Calculated properties

formula & symmetry & theory & result \\
\hline
MgB$_9$N & R$\bar{3}$m & r2SCAN & electron effective mass m$_n$* (density of states) 0.96 m_e; effective DOS N$_c$ (T = 300 K) 2.4e+19 cm^-3; energy separation to the next conduction band 0.40 eV; hole eff. mass 0.81 m_e; valence band DOS mass 1.8 m_e; hole effective density of states (Nv) at 300 K 5.9e+19 cm^-3 \\
In4Sn3O12 & P1 & r2SCAN & electron effective mass m$_n$* (density of states) 0.20 m_e; effective DOS N$_c$ (T = 300 K) 2.2e+18 cm^-3; energy separation to the next conduction band 2.11 eV; hole eff. mass 20 m_e; valence band DOS mass 15 m_e; hole effective density of states (Nv) at 300 K 1.5e+21 cm^-3 \\
CaMg6MnO8 & P4/mmm & r²SCAN+U & electron effective mass m$_n$* (density of states) 0.35 m_e; effective DOS N$_c$ (T = 300 K) 5.3e+18 cm^-3; energy distance to the next-lowest conduction band with the same spin orientation 0.86 eV; hole eff. mass 2.5 m_e; valence band DOS mass 7.0 m_e; hole effective density of states (Nv) at 300 K 4.6e+20 cm^-3 \\
K$_3$NaCu$_2$H$_6$ & P$\bar{3}$m1 & r2SCAN & electron effective mass m$_n$* (density of states) 0.99 m_e; effective DOS N$_c$ (T = 300 K) 2.5e+19 cm^-3; energy separation to the next conduction band 2.09 eV; hole eff. mass 3.0 m_e; valence band DOS mass 12 m_e; hole effective density of states (Nv) at 300 K 1e+21 cm^-3 \\
La$_2$TiVS$_6$ & P2$_1$/c & r2SCAN & electron effective mass m$_n$* (density of states) 3.0 m_e; effective DOS N$_c$ (T = 300 K) 1.3e+20 cm^-3; energy distance to the next-lowest conduction band with the same spin orientation 0.01 eV; hole eff. mass 3.4 m_e; valence band DOS mass 4.4 m_e; hole effective density of states (Nv) at 300 K 2.4e+20 cm^-3 \\
Sr$_2$GaAlTe$_5$ & Cmc2$_1$ & r²SCAN+rVV10 & electron effective mass m$_n$* (density of states) 0.48 m_e; effective DOS N$_c$ (T = 300 K) 8.4e+18 cm^-3; energy separation to the next conduction band 0.23 eV; hole eff. mass 0.76 m_e; valence band DOS mass 1.1 m_e; hole effective density of states (Nv) at 300 K 3e+19 cm^-3 \\
SrCaNBr & R3m & r2SCAN & electron effective mass m$_n$* (density of states) 1.4 m_e; effective DOS N$_c$ (T = 300 K) 4.1e+19 cm^-3; energy separation to the next conduction band 1.60 eV; hole eff. mass 12 m_e; valence band DOS mass 24 m_e; hole effective density of states (Nv) at 300 K 2.9e+21 cm^-3 \\
Pb$_2$O$_3$ & P2$_1$/c & r2SCAN & electron effective mass m$_n$* (density of states) 2.5 m_e; effective DOS N$_c$ (T = 300 K) 9.8e+19 cm^-3; energy separation to the next conduction band 0.74 eV; hole eff. mass 2.2 m_e; valence band DOS mass 4.3 m_e; hole effective density of states (Nv) at 300 K 2.2e+20 cm^-3 \\